Formula; Symmetry; Theory; Remark; Result
Cs3Zn2W2Cl13; Cm, No. 8; r2SCAN+U+rVV10; -; "conventional cell volume 1099 Å³; number of atoms in the cell 40"
Cr3Si-type V3Ge; -; HSE06; -; unit-cell volume (Z = 2) 105.0 Å³
Mg2CdWO6; P21, No. 4; r2SCAN; -; "unit cell volume 216.4 Å³; number of atoms in the cell 20"
Sc2AsTe; R-3m; LAK; -; cell volume V (hexagonal axes, 12 atoms) 285.3 Å³
Cd4Zn2S5Te; P3m1, No. 156; PET-MAD-S 1.6+D3(BJ) (machine-learned potential); -; unit cell volume (Z = 1) 293.1 Å³
MoSe3; P6322; MS0; -; "volume of the conventional unit cell 186.2 Å³; number of atoms in the cell 8"
Ba2OTe; P4/nmm, No. 129; PBEsol+D3(BJ); -; "unit cell volume 241.0 Å³; number of atoms in the cell 8"
cubic perovskite lead metastannate; -; MACE-MPA-0 (machine-learned potential); -; "unit-cell volume 69.94 Å³; number of formula units Z 1"
FeAg2CuO4; P2/m; PET-OMat-S (machine-learned potential); doubtful: it relaxed to a cell whose proportions differ from the given one's by over 8%; "cell volume (Z = 1) 99.86 Å³; volume per atom 12.48 Å³"
Li2UNbO6; P21/c; r2SCAN+U; -; "unit cell volume 234.2 Å³; number of formula units Z 2"
HgZnSe2; R3m, No. 160; PBE; -; "cell volume V (hexagonal axes) 324.8 Å³; number of atoms in the cell 12; volume per atom 27.06 Å³"
Cu3GaO3; P1, No. 1; r2SCAN; -; "unit cell volume 766.5 Å³; number of atoms in the cell 70"